{"compound": "RbInS2", "space_group": "I4/mcm", "method": "r2SCAN+rVV10", "vibrational free energy at 50 K [meV per atom]": 30, "vibrational free energy at 100 K [meV per atom]": 24, "vibrational free energy at 200 K [meV per atom]": 2, "vibrational free energy at 298 K [meV per atom]": -31, "vibrational free energy at 600 K [meV per atom]": -174, "vibrational free energy at 1000 K [meV per atom]": -424}
{"compound": "As₂CsO₈Sb", "space_group": "P3̄", "method": "r²SCAN", "electron density-of-states effective mass [mₑ]": 0.68, "Nc at room temperature [cm⁻³]": 1.4e+19, "CB1–CB2 separation [eV]": 2.11, "effective mass of holes [mₑ]": 4.9, "mdh* [mₑ]": 10, "Nv at room temperature [cm⁻³]": 7.9e+20}
{"compound": "Ga2GeCl8", "space_group": "C2/m", "method": "r2SCAN+rVV10 shifted to the HSE06 gap", "n∞": 1.85, "optical dielectric constant": 3.44, "optical constant n at 589 nm": 1.90, "double refraction at long wavelengths": 0.093, "Δn at 589 nm": 0.103, "Abbe coefficient": 25}
{"compound": "CaClMnO₂", "space_group": "C2/m", "method": "r2SCAN+U", "Mn NQCC (absolute value) [MHz]": 20.8, "highest NQR transition frequency for Mn [MHz]": 6.25, "EFG Vzz (Cl) [×10²¹ V/m²]": -2.01, "electric field gradient asymmetry η at the chlorine nucleus": 0.76, "Cl NQCC (absolute value) [MHz]": 3.97, "highest NQR transition frequency for Cl [MHz]": 2.17}